DFT results

Ag3CdF7 (space group Cm, No. 8) was studied in DFT-r2SCAN, where its atomic volume equals 14.5 A^3/atom.
Within MACE-MPA-0 (machine-learned potential), Ta4C2N (space group R-3m, No. 166) is found to have an atomic volume of 12.2 A^3/atom.
Within DFT-r2SCAN, Ti2CoIr9 (space group P4/mmm, No. 123) is found to have an atomic volume of 14.1 A^3/atom.
GeSe2 (space group P42/nmc, No. 137) was studied in r2SCAN+rVV10, where its atomic volume equals 25.6 A^3/atom.
Within r2SCAN+U, Mn2P5O15 (space group P2/c, No. 13) is found to have an atomic volume of 12.5 A^3/atom.
LaAgSeSO8 (space group P3m1) (-2.4% biaxial strain in the (0001) plane) was studied in DFT-r2SCAN, where its atomic volume equals 15.4 A^3/atom.
Within r2SCAN+rVV10, Sr2Ni2Ru2Si3Ge (space group C2, No. 5) (-1.5% biaxial strain parallel to (001)) is found to have an atomic volume of 17.0 A^3/atom.
CuHg2Pt2O6 (space group C2/m, No. 12) was studied in DFT-r2SCAN, where its atomic volume equals 15.7 A^3/atom.
Fe3Co2Zn3 (space group R3m, No. 160) (at a pressure of 3 GPa) was studied in PET-OMat-S (machine-learned potential), where its atomic volume equals 11.8 A^3/atom.
Cu2ZnGeS4 (space group Ama2, No. 40) (+0.75% biaxial strain parallel to (100)) was studied in DFT-PBEsol, where its atomic volume equals 18.6 A^3/atom.
La3Pd3Cu2 (space group Cmcm, No. 63) was studied in DFT-r2SCAN, where its atomic volume equals 22.4 A^3/atom.
Within DFT-PBEsol, Pb8Sn2Se6Te3S (space group Pm, No. 6) is found to have an atomic volume of 29.2 A^3/atom.
SrZnGa3 (space group I-4m2, No. 119) was studied in DFT-r2SCAN, where its atomic volume equals 20.4 A^3/atom.
SrMgGe (space group P-62m, No. 189) was studied in DFT-r2SCAN, where its atomic volume equals 25.9 A^3/atom.
Sr2PdO4 (space group Pbam, No. 55) was studied in DFT-r2SCAN, where its atomic volume equals 14.2 A^3/atom.
RbNa2Sc3Se6 (space group Cm, No. 8) was studied in DFT-r2SCAN, where its atomic volume equals 25.2 A^3/atom.